First-principles data

| crystal | symmetry | case | theory | remark | result |
|---|---|---|---|---|---|
| LaTa3O9 | C2/m | Zr on La's site | r2SCAN with HSE06 band edges | further charges may be stable | (+/0) level relative to the valence band maximum 3.79 eV; (+/0) level's depth below the conduction band minimum 0.00 eV |
| AsBaLi | No. 187 | Ba self-interstitial | r2SCAN+rVV10 with HSE06 band edges | further charges may be stable | (2+/+) level relative to the valence band maximum 0.88 eV; (2+/+) level's depth below the conduction band minimum 0.34 eV |
| O12SeY6 | No. 148 | N substituting for O, site 18f at 0.04 0.18 0.89 | r2SCAN with HSE06 band edges | - | (+/0) level relative to the valence band maximum 1.34 eV; (+/0) level's depth below the conduction band minimum 2.58 eV; (0/−) level relative to the valence band maximum 2.14 eV; (0/−) level's depth below the conduction band minimum 1.78 eV |
| HgNa2O2 | No. 139 | N substituting for O | r2SCAN with HSE06 band edges | - | (2+/+) level relative to the valence band maximum 0.57 eV; (2+/+) level's depth below the conduction band minimum 2.39 eV; (+/0) level relative to the valence band maximum 0.81 eV; (+/0) level's depth below the conduction band minimum 2.15 eV; (0/−) level relative to the valence band maximum 2.44 eV; (0/−) level's depth below the conduction band minimum 0.52 eV |
| α-aluminium oxide | - | Mo substituting for Al | DFT-HSE06 | - | (0/−) level relative to the valence band maximum 6.70 eV; (0/−) level's depth below the conduction band minimum 1.39 eV; (−/2−) level relative to the valence band maximum 7.85 eV; (−/2−) level's depth below the conduction band minimum 0.24 eV |
| BBiS4Sn | No. 4 | vacant Bi site | DFT-HSE06 | - | (−/3−) level relative to the valence band maximum 1.07 eV; (−/3−) level's depth below the conduction band minimum 0.98 eV |
| Mg3Se4Zn | No. 215 | Se self-interstitial | DFT-HSE06 | - | (2+/+) level relative to the valence band maximum 0.12 eV; (2+/+) level's depth below the conduction band minimum 3.13 eV; (+/0) level relative to the valence band maximum 0.39 eV; (+/0) level's depth below the conduction band minimum 2.86 eV; (0/2−) level relative to the valence band maximum 2.70 eV; (0/2−) level's depth below the conduction band minimum 0.55 eV |
| Al4SbAs3 | P-43m | As vacancy | DFT-HSE06 | - | (3+/+) level relative to the valence band maximum 0.12 eV; (3+/+) level's depth below the conduction band minimum 1.24 eV; (+/−) level relative to the valence band maximum 0.74 eV; (+/−) level's depth below the conduction band minimum 0.62 eV |